Calculated properties

Compound  Space group  Functional  Result
PdMgCeGe2  I-4m2  r2SCAN  volume of the conventional unit cell (Z = 2) 197.6 Å³
Al4N2PSb  Amm2  WC  unit cell volume (Z = 2) 258.7 Å³
LiZn2GaPb  I-4m2  HISS  volume of the unit cell 214.5 Å³; number of atoms in the cell 10
moissanite-6H (silicon carbide)  -  PET-OMAD-S (machine-learned potential)  unit cell volume 124.2 Å³; number of atoms in the cell 12